Calculated properties

According to r2SCAN + SOC, holes in the valence band of antiperovskite Mg₃AsN has a 300 K Seebeck coefficient when doped to 1e+18 carriers per cubic centimeter of 462 uV/K, a 300 K Seebeck coefficient when doped to 1e+19 carriers per cubic centimeter of 268 uV/K, a 300 K Seebeck coefficient when doped to 1e+20 carriers per cubic centimeter of 108 uV/K and a 300 K Seebeck coefficient when doped to 1e+21 carriers per cubic centimeter of 43 uV/K.
According to r2SCAN + SOC, holes in the valence band of La₃Au₃Sb₄ (space group I-43d) (remark: The undoped crystal's own electrons and holes change the coefficient by 10 μV/K or more up to 10¹⁸ per cm³ at 600 K and up to 10¹⁹ at 900 K, and the second set's often at heavier doping and lower temperature too. Those values, of which some even have their sign reversed, hang on the gap, and on giving electrons and holes the same relaxation time. r2SCAN usually makes a gap too narrow. HSE06 gives these bands a gap of 0.77 eV) has a 300 K Seebeck coefficient when doped to 1e+18 carriers per cubic centimeter of 599 uV/K, a 300 K Seebeck coefficient when doped to 1e+19 carriers per cubic centimeter of 402 uV/K, a 300 K Seebeck coefficient when doped to 1e+20 carriers per cubic centimeter of 211 uV/K and a 300 K Seebeck coefficient when doped to 1e+21 carriers per cubic centimeter of 72 uV/K.
According to HSE06 + SOC, holes in the valence band of ScSb₃Te₆ (space group R-3m) has a 300 K Seebeck coefficient when doped to 1e+18 carriers per cubic centimeter of 516 uV/K, a 300 K Seebeck coefficient when doped to 1e+19 carriers per cubic centimeter of 323 uV/K, a 300 K Seebeck coefficient when doped to 1e+20 carriers per cubic centimeter of 170 uV/K and a 300 K Seebeck coefficient when doped to 1e+21 carriers per cubic centimeter of 56 uV/K.
According to r2SCAN + SOC, holes in the valence band of tetragonal AgGaS₂ has a 300 K Seebeck coefficient when doped to 1e+18 carriers per cubic centimeter of 557 uV/K, a 300 K Seebeck coefficient when doped to 1e+19 carriers per cubic centimeter of 364 uV/K, a 300 K Seebeck coefficient when doped to 1e+20 carriers per cubic centimeter of 206 uV/K and a 300 K Seebeck coefficient when doped to 1e+21 carriers per cubic centimeter of 101 uV/K.
At the HSE06 + SOC level, electrons in Sr2CaAsN (space group Imma) shows a 300 K Seebeck coefficient when doped to 1e+18 carriers per cubic centimeter of -312 uV/K, a 300 K Seebeck coefficient when doped to 1e+19 carriers per cubic centimeter of -136 uV/K and a 300 K Seebeck coefficient when doped to 1e+20 carriers per cubic centimeter of -40 uV/K.
At the HSE06 + SOC level, holes in the valence band of MgAl₂Se₄ (space group R-3m) shows a 300 K Seebeck coefficient when doped to 1e+18 carriers per cubic centimeter of 496 uV/K, a 300 K Seebeck coefficient when doped to 1e+19 carriers per cubic centimeter of 299 uV/K, a 300 K Seebeck coefficient when doped to 1e+20 carriers per cubic centimeter of 115 uV/K and a 300 K Seebeck coefficient when doped to 1e+21 carriers per cubic centimeter of 55 uV/K.
At the HSE06 + SOC level, electron carriers in Sr₂ZnTeO₆ (space group C2/m) shows a 300 K Seebeck coefficient when doped to 1e+18 carriers per cubic centimeter of -356 uV/K, a 300 K Seebeck coefficient when doped to 1e+19 carriers per cubic centimeter of -171 uV/K and a 300 K Seebeck coefficient when doped to 1e+20 carriers per cubic centimeter of -49 uV/K.
At the r2SCAN + SOC level, electron carriers in KLaO₂ (space group R-3m) shows a 300 K Seebeck coefficient when doped to 1e+18 carriers per cubic centimeter of -574 uV/K, a 300 K Seebeck coefficient when doped to 1e+19 carriers per cubic centimeter of -376 uV/K, a 300 K Seebeck coefficient when doped to 1e+20 carriers per cubic centimeter of -188 uV/K and a 300 K Seebeck coefficient when doped to 1e+21 carriers per cubic centimeter of -56 uV/K.
According to HSE06 + SOC, electrons in CaZnO2 (space group Pnma) has a 300 K Seebeck coefficient when doped to 1e+18 carriers per cubic centimeter of -364 uV/K, a 300 K Seebeck coefficient when doped to 1e+19 carriers per cubic centimeter of -177 uV/K and a 300 K Seebeck coefficient when doped to 1e+20 carriers per cubic centimeter of -51 uV/K.
At the HSE06 + SOC level, holes in the valence band of CdZn₇Se₈ (space group F-43m) shows a 300 K Seebeck coefficient when doped to 1e+18 carriers per cubic centimeter of 506 uV/K, a 300 K Seebeck coefficient when doped to 1e+19 carriers per cubic centimeter of 310 uV/K, a 300 K Seebeck coefficient when doped to 1e+20 carriers per cubic centimeter of 135 uV/K and a 300 K Seebeck coefficient when doped to 1e+21 carriers per cubic centimeter of 47 uV/K.
According to r2SCAN + SOC, holes in LiScP2O7 (space group P21) (remark: The holes are so heavy that they may hop rather than move in bands, which the calculation assumes) has a 300 K Seebeck coefficient when doped to 1e+18 carriers per cubic centimeter of 785 uV/K, a 300 K Seebeck coefficient when doped to 1e+19 carriers per cubic centimeter of 587 uV/K, a 300 K Seebeck coefficient when doped to 1e+20 carriers per cubic centimeter of 388 uV/K and a 300 K Seebeck coefficient when doped to 1e+21 carriers per cubic centimeter of 190 uV/K.
At the HSE06 + SOC level, holes in Cd(OH)2 (space group Cm) shows a 300 K Seebeck coefficient when doped to 1e+18 carriers per cubic centimeter of 766 uV/K, a 300 K Seebeck coefficient when doped to 1e+19 carriers per cubic centimeter of 568 uV/K, a 300 K Seebeck coefficient when doped to 1e+20 carriers per cubic centimeter of 372 uV/K and a 300 K Seebeck coefficient when doped to 1e+21 carriers per cubic centimeter of 190 uV/K.
According to r2SCAN + SOC, electron carriers in Ca(OH)₂ (space group C2/c) has a 300 K Seebeck coefficient when doped to 1e+18 carriers per cubic centimeter of -402 uV/K, a 300 K Seebeck coefficient when doped to 1e+19 carriers per cubic centimeter of -212 uV/K and a 300 K Seebeck coefficient when doped to 1e+20 carriers per cubic centimeter of -68 uV/K.
At the HSE06 + SOC level, electron carriers in TiO₂-II (space group Pbcn) shows a 300 K Seebeck coefficient when doped to 1e+18 carriers per cubic centimeter of -757 uV/K, a 300 K Seebeck coefficient when doped to 1e+19 carriers per cubic centimeter of -559 uV/K, a 300 K Seebeck coefficient when doped to 1e+20 carriers per cubic centimeter of -364 uV/K and a 300 K Seebeck coefficient when doped to 1e+21 carriers per cubic centimeter of -186 uV/K.
According to HSE06 + SOC, electrons in VO2F (space group Pnma) has a 300 K Seebeck coefficient when doped to 1e+18 carriers per cubic centimeter of -693 uV/K, a 300 K Seebeck coefficient when doped to 1e+19 carriers per cubic centimeter of -495 uV/K, a 300 K Seebeck coefficient when doped to 1e+20 carriers per cubic centimeter of -300 uV/K and a 300 K Seebeck coefficient when doped to 1e+21 carriers per cubic centimeter of -129 uV/K.
According to HSE06 + SOC, electrons in Sr-åkermanite (Sr2MgSi2O7) (space group P-421m) has a 300 K Seebeck coefficient when doped to 1e+18 carriers per cubic centimeter of -391 uV/K, a 300 K Seebeck coefficient when doped to 1e+19 carriers per cubic centimeter of -201 uV/K and a 300 K Seebeck coefficient when doped to 1e+20 carriers per cubic centimeter of -62 uV/K.
At the r2SCAN + SOC level, holes in SrZnPF (space group P4/nmm) (remark: The undoped crystal's own electrons and holes change the coefficient by 10 μV/K or more up to 10¹⁸ per cm³ at 900 K, and the second set's often at heavier doping and lower temperature too. Those values hang on the gap, and on giving electrons and holes the same relaxation time. r2SCAN usually makes a gap too narrow. HSE06 gives these bands a gap of 1.69 eV) shows a 300 K Seebeck coefficient when doped to 1e+18 carriers per cubic centimeter of 627 uV/K, a 300 K Seebeck coefficient when doped to 1e+19 carriers per cubic centimeter of 429 uV/K, a 300 K Seebeck coefficient when doped to 1e+20 carriers per cubic centimeter of 233 uV/K and a 300 K Seebeck coefficient when doped to 1e+21 carriers per cubic centimeter of 55 uV/K.
According to r2SCAN + SOC, electron carriers in Er₂O₂(CN₂) (space group P-3m1) has a 300 K Seebeck coefficient when doped to 1e+18 carriers per cubic centimeter of -451 uV/K, a 300 K Seebeck coefficient when doped to 1e+19 carriers per cubic centimeter of -258 uV/K, a 300 K Seebeck coefficient when doped to 1e+20 carriers per cubic centimeter of -97 uV/K and a 300 K Seebeck coefficient when doped to 1e+21 carriers per cubic centimeter of -38 uV/K.
According to HSE06 + SOC, electron carriers in rhombohedral LaAlO₃ (space group R-3c) has a 300 K Seebeck coefficient when doped to 1e+18 carriers per cubic centimeter of -481 uV/K, a 300 K Seebeck coefficient when doped to 1e+19 carriers per cubic centimeter of -287 uV/K, a 300 K Seebeck coefficient when doped to 1e+20 carriers per cubic centimeter of -115 uV/K and a 300 K Seebeck coefficient when doped to 1e+21 carriers per cubic centimeter of -26 uV/K.
At the r2SCAN + SOC level, holes in the valence band of KSe₃ (space group C2) (remark: The undoped crystal's own electrons and holes change the coefficient by 10 μV/K or more up to 10¹⁸ per cm³ at 600 K and up to 10¹⁹ at 900 K, and the second set's often at heavier doping and lower temperature too. Those values, of which some even have their sign reversed, hang on the gap, and on giving electrons and holes the same relaxation time. r2SCAN usually makes a gap too narrow. HSE06 gives these bands a gap of 1.12 eV) shows a 300 K Seebeck coefficient when doped to 1e+18 carriers per cubic centimeter of 480 uV/K, a 300 K Seebeck coefficient when doped to 1e+19 carriers per cubic centimeter of 285 uV/K, a 300 K Seebeck coefficient when doped to 1e+20 carriers per cubic centimeter of 118 uV/K and a 300 K Seebeck coefficient when doped to 1e+21 carriers per cubic centimeter of 36 uV/K.
According to HSE06 + SOC, electrons in Cs2PdF6 (space group Fm-3m) has a 300 K Seebeck coefficient when doped to 1e+18 carriers per cubic centimeter of -728 uV/K, a 300 K Seebeck coefficient when doped to 1e+19 carriers per cubic centimeter of -530 uV/K, a 300 K Seebeck coefficient when doped to 1e+20 carriers per cubic centimeter of -333 uV/K and a 300 K Seebeck coefficient when doped to 1e+21 carriers per cubic centimeter of -146 uV/K.
At the HSE06 + SOC level, electron carriers in Zn₃TeSe₂ (space group Cc) shows a 300 K Seebeck coefficient when doped to 1e+18 carriers per cubic centimeter of -237 uV/K, a 300 K Seebeck coefficient when doped to 1e+19 carriers per cubic centimeter of -83 uV/K and a 300 K Seebeck coefficient when doped to 1e+20 carriers per cubic centimeter of -22 uV/K.
At the HSE06 + SOC level, electron carriers in rocksalt NaCl (space group Fm-3m) shows a 300 K Seebeck coefficient when doped to 1e+18 carriers per cubic centimeter of -375 uV/K, a 300 K Seebeck coefficient when doped to 1e+19 carriers per cubic centimeter of -187 uV/K and a 300 K Seebeck coefficient when doped to 1e+20 carriers per cubic centimeter of -56 uV/K.
At the HSE06 + SOC level, electron carriers in MgHg₂Se₂S (space group Cmc2₁) shows a 300 K Seebeck coefficient when doped to 1e+18 carriers per cubic centimeter of -231 uV/K, a 300 K Seebeck coefficient when doped to 1e+19 carriers per cubic centimeter of -81 uV/K and a 300 K Seebeck coefficient when doped to 1e+20 carriers per cubic centimeter of -23 uV/K.
At the r2SCAN + SOC level, electrons in Mg2GeO4 (space group Fd-3m) shows a 300 K Seebeck coefficient when doped to 1e+18 carriers per cubic centimeter of -359 uV/K, a 300 K Seebeck coefficient when doped to 1e+19 carriers per cubic centimeter of -174 uV/K and a 300 K Seebeck coefficient when doped to 1e+20 carriers per cubic centimeter of -50 uV/K.
At the r2SCAN + SOC level, holes in YPdAs (space group Pnma) (remark: The undoped crystal's own electrons and holes change the coefficient by 10 μV/K or more up to 10¹⁹ per cm³ at 300 K, up to 10²⁰ at 600 K and up to 10²⁰ at 900 K, and the second set's often at heavier doping and lower temperature too. Those values, of which some even have their sign reversed, hang on the gap, and on giving electrons and holes the same relaxation time. r2SCAN can close a real gap. HSE06 gives these bands a gap of 0.02 eV) shows a 300 K Seebeck coefficient when doped to 1e+18 carriers per cubic centimeter of 16 uV/K, a 300 K Seebeck coefficient when doped to 1e+19 carriers per cubic centimeter of 76 uV/K and a 300 K Seebeck coefficient when doped to 1e+20 carriers per cubic centimeter of 55 uV/K.
According to HSE06 + SOC, holes in the valence band of K₂NaGaP₂ (space group Ibam) has a 300 K Seebeck coefficient when doped to 1e+18 carriers per cubic centimeter of 659 uV/K, a 300 K Seebeck coefficient when doped to 1e+19 carriers per cubic centimeter of 461 uV/K, a 300 K Seebeck coefficient when doped to 1e+20 carriers per cubic centimeter of 271 uV/K and a 300 K Seebeck coefficient when doped to 1e+21 carriers per cubic centimeter of 116 uV/K.
According to HSE06 + SOC, electron carriers in 6H-SiC has a 300 K Seebeck coefficient when doped to 1e+18 carriers per cubic centimeter of -551 uV/K, a 300 K Seebeck coefficient when doped to 1e+19 carriers per cubic centimeter of -354 uV/K, a 300 K Seebeck coefficient when doped to 1e+20 carriers per cubic centimeter of -163 uV/K and a 300 K Seebeck coefficient when doped to 1e+21 carriers per cubic centimeter of -42 uV/K.
At the HSE06 + SOC level, electrons in SrCaMg2Sn2 (space group P3m1) shows a 300 K Seebeck coefficient when doped to 1e+18 carriers per cubic centimeter of -24 uV/K, a 300 K Seebeck coefficient when doped to 1e+19 carriers per cubic centimeter of -25 uV/K, a 300 K Seebeck coefficient when doped to 1e+20 carriers per cubic centimeter of -26 uV/K and a 300 K Seebeck coefficient when doped to 1e+21 carriers per cubic centimeter of -22 uV/K.
At the r2SCAN + SOC level, electrons in AgBi4F13 (space group I-4) (remark: The electrons are so heavy that they may hop rather than move in bands, which the calculation assumes) shows a 300 K Seebeck coefficient when doped to 1e+18 carriers per cubic centimeter of -755 uV/K, a 300 K Seebeck coefficient when doped to 1e+19 carriers per cubic centimeter of -556 uV/K, a 300 K Seebeck coefficient when doped to 1e+20 carriers per cubic centimeter of -358 uV/K and a 300 K Seebeck coefficient when doped to 1e+21 carriers per cubic centimeter of -157 uV/K.
According to r2SCAN + SOC, electron carriers in Ba₂Cu₂O₅ (space group Pna2₁) (remark: The undoped crystal's own electrons and holes change the coefficient by 10 μV/K or more up to 10¹⁸ per cm³ at 900 K, and the second set's often at heavier doping and lower temperature too. Those values hang on the gap, and on giving electrons and holes the same relaxation time. r2SCAN usually makes a gap too narrow; The electrons are so heavy that they may hop rather than move in bands, which the calculation assumes) has a 300 K Seebeck coefficient when doped to 1e+18 carriers per cubic centimeter of -747 uV/K, a 300 K Seebeck coefficient when doped to 1e+19 carriers per cubic centimeter of -548 uV/K, a 300 K Seebeck coefficient when doped to 1e+20 carriers per cubic centimeter of -350 uV/K and a 300 K Seebeck coefficient when doped to 1e+21 carriers per cubic centimeter of -149 uV/K.
According to r2SCAN + SOC, electrons in Mg2HgCdSe4 (space group I-42m) has a 300 K Seebeck coefficient when doped to 1e+18 carriers per cubic centimeter of -255 uV/K, a 300 K Seebeck coefficient when doped to 1e+19 carriers per cubic centimeter of -95 uV/K and a 300 K Seebeck coefficient when doped to 1e+20 carriers per cubic centimeter of -26 uV/K.